* GaH2Br5 (space group P1): r²SCAN+rVV10 EFG V_zz (Ga) 7.47 ×10²¹ V/m², gallium electric field gradient (EFG) asymmetry parameter 0.74, magnitude of the Ga quadrupole coupling constant 30.9 MHz, highest Ga NQR frequency 16.8 MHz